Calculated properties

Task: estimate the r2SCAN+rVV10 result for Sc<sub>5</sub>S<sub>6</sub> [P-31c].
Answer: magnetic moment 0.00 μ_B/atom

Task: estimate the r2SCAN meta-GGA result for Cr<sub>4</sub>Se<sub>3</sub>S<sub>3</sub> [R3] (at a temperature of 300 K).
Answer: cutoff frequency for 50% of the phonon heat transport in 100 nm grains 76 cm^-1 and cutoff frequency for 90% of the phonon heat transport in 100 nm grains 146 cm^-1

Q: What does DFT (PBEsol) give for MgAgPdAl2 [P-1]?
A: The average DOS within approximately ±0.4 eV of the Fermi level is 0.272 states/eV per atom and the enthalpy of mixing ΔH<sub>mix</sub> from the C2/m end members MgAg<sub>2</sub>Al<sub>2</sub> and MgPd<sub>2</sub>Al<sub>2</sub> is -18.88 meV atom⁻¹.

Task: estimate the r2SCAN with HSE06 band edges result for O vacancy in high-pressure clinoenstatite (MgSiO3) [C2/c] (site 8f at 0.12 0.27 0.13, in the growth that favours it most) (remark: further charges may be stable).
Answer: defect formation energy E^f for a mid-gap Fermi level 1.55 eV